Simulation summary

Mg2Zr2Ag in I4/mmm, no. 139 | r2SCAN | cell volume (10 atoms): 211.2 Å³